Within r2SCAN+rVV10, SnO in Pmn2_1 is found to have a cell volume of 76.08 Å³ and a number of formula units Z of 2.
CaAcPS in R3m was studied in r2SCAN+rVV10, where its cell volume (hexagonal axes, Z = 3) equals 329.0 Å³.
Within r2SCAN meta-GGA, Re20Zn3Al7 in Cmmm is found to have a cell volume of 853.2 Å³, a number of formula units Z of 2 and a volume per atom of 14.22 Å³.
Within SevenNet-l3i5+D3(BJ) (machine-learned potential), MgGeO3 in C2/m is found to have a cell volume of 205.1 Å³ and a number of formula units Z of 4.
Within r2SCAN meta-GGA, half-Heusler LiMgP in F-43m is found to have a cell volume (12 atoms) of 214.8 Å³.
CuPtNiGa in P4/nmm was studied in MACE-MPA-0 (machine-learned potential), where its cell volume equals 105.1 Å³ and its number of atoms in the cell equals 8.
Within optB88-vdW, Li2BaCaAs2 in P-3m1 is found to have a cell volume of 142.4 Å³, a number of formula units Z of 1 and a volume per atom of 23.73 Å³.
Sc2NbSbO8 in Cmmm was studied in SevenNet-0 (machine-learned potential), where its cell volume equals 296.1 Å³ and its number of atoms in the cell equals 24.
TiMoTe4 in Pmn2_1 was studied in rev-vdW-DF2, where its cell volume equals 306.0 Å³, its number of formula units Z equals 2 and its volume per atom equals 25.50 Å³.
A15 V3Pb was studied in rVV10, where its cell volume (8 atoms) equals 129.0 Å³.
Within r2SCAN meta-GGA, MgPt12In3 in P4/mmm is found to have a cell volume (16 atoms) of 254.9 Å³.
HfSiO4 in Cmmm was studied in BLYP, where its cell volume (Z = 2) equals 128.2 Å³.
Na2BrCl in P4/mmm was studied in TPSS, where its cell volume equals 99.95 Å³ and its number of formula units Z equals 1.
Within DFT (PBE), AgNiCrF6 in R3 is found to have a cell volume (hexagonal axes, 27 atoms) of 359.6 Å³.
Within DFT (PBE), Ag3Au3Sn2 in R3m is found to have a cell volume (hexagonal axes, Z = 3) of 475.5 Å³ and a volume per atom of 19.81 Å³.
Within DFT (PBEsol), Sn3SeTe2 in P-3m1 is found to have a cell volume (6 atoms) of 175.4 Å³ and a volume per atom of 29.23 Å³.
RbKCu2H4 in F-43m was studied in MACE-MPA-0 (machine-learned potential), where its cell volume equals 475.2 Å³ and its number of formula units Z equals 4.
Within Stillinger-Weber (force field), ordered Hg0.5Cd0.5Se in R3m is found to have a cell volume (hexagonal axes, 12 atoms) of 335.0 Å³ and a volume per atom of 27.91 Å³.
Within r2SCAN meta-GGA, KZnScTe3 in Cmcm is found to have a cell volume (24 atoms) of 753.8 Å³.
half-Heusler TiIrAs in F-43m was studied in DFT-LDA, where its cell volume (Z = 4) equals 198.3 Å³ and its volume per atom equals 16.52 Å³.
Within PET-OMAD-S (machine-learned potential), Ga2B2N3P in R3m is found to have a cell volume (hexagonal axes) of 242.2 Å³ and a number of formula units Z of 3.
Zr4CuGaC2 in P-6m2 was studied in DFT (PBEsol), where its cell volume equals 128.2 Å³ and its number of formula units Z equals 1.
Within SevenNet-l3i5 (machine-learned potential), W5Ag3 in Immm (remark: doubtful: it relaxed to a cell whose proportions differ from the given one's by over 8%) is found to have a cell volume of 268.6 Å³ and a number of formula units Z of 2.
alpha-cristobalite-like CO2 in P41212 was studied in TM, where its cell volume (Z = 4) equals 89.63 Å³.
Within rVV10, ZrMoTe4 in P2_1/m is found to have a cell volume of 345.4 Å³ and a number of formula units Z of 2.
Within r2SCAN meta-GGA, Sn2Te in P6_3/mmc is found to have a cell volume of 180.6 Å³, a number of atoms in the cell of 6 and a volume per atom of 30.10 Å³.
CuGeSbTe in R3m was studied in r2SCAN+rVV10, where its cell volume (hexagonal axes) equals 321.4 Å³, its number of atoms in the cell equals 12 and its volume per atom equals 26.78 Å³.
C in Fd-3m was studied in r2SCAN meta-GGA, where its cell volume (8 atoms) equals 45.16 Å³.
SrAlSi in P-6m2 was studied in optB88-vdW, where its cell volume equals 75.27 Å³ and its number of atoms in the cell equals 3.
ZrSi3CGe3 in P3m1 was studied in DFT (PBEsol), where its cell volume (8 atoms) equals 156.9 Å³.
Within PET-OMat-S (machine-learned potential), Bi2RuFeO6 in C2/m is found to have a cell volume of 258.9 Å³ and a number of atoms in the cell of 20.
CaAuInGa in Cmc2_1 was studied in PET-OMat-S (machine-learned potential), where its cell volume (16 atoms) equals 358.9 Å³.